TiPtSi in F-43m
functional: vdW-DF-cx
remark: doubtful: it includes the strain energy of another functional's geometry
energy relative to the Pnma structure: 105.8 meV/atom

anatase-type zirconium(IV) oxide
functional: r2SCAN meta-GGA
energy relative to the Pnma structure: -40.85 meV/atom